At the r²SCAN+rVV10 level, Pb3O4 in #55 shows a conventional cell volume (Z = 2) of 230.6 Å³ and a volume per atom of 16.47 Å³. According to DFT (r2SCAN), Pt3CuZn2 in #123 has a conventional cell volume of 83.40 Å³ and a number of atoms in the cell of 6. According to DFT (r2SCAN), SbAsTe3 in #11 has a unit-cell volume of 328.3 Å³ and a number of formula units Z of 2. At the PET-OMAD-S (machine-learned potential) level, LiCuSb in #186 shows a unit cell volume (6 atoms) of 104.6 Å³. According to DFT (r2SCAN), Ga2Si2O7 in #14 has a volume of the conventional unit cell (Z = 2) of 240.9 Å³ and a volume per atom of 10.95 Å³. According to DFT (PBE), NaCl-type MnTe (remark: not the ground state) has a unit cell volume (8 atoms) of 189.2 Å³. At the SevenNet-0 (machine-learned potential) level, Li2SrO2 in P-3m1 shows a volume of the conventional unit cell of 61.40 Å³, a number of atoms in the cell of 5 and a volume per atom of 12.28 Å³. At the hybrid DFT (HSE06) level, plattnerite (PbO2) shows a volume of the unit cell (Z = 2) of 83.09 Å³. According to DFT (PBEsol), Hf3C2N in #139 has a unit cell volume (12 atoms) of 143.6 Å³. At the r²SCAN+U level, KBaCrO4 in #62 shows a conventional cell volume (28 atoms) of 468.2 Å³. At the DFT (r2SCAN) level, CsCl-type CsI in Pm-3m shows a unit cell volume (Z = 1) of 98.02 Å³. At the r²SCAN+rVV10 level, CaHgF4 in #123 shows a cell volume V of 82.08 Å³ and a number of formula units Z of 1.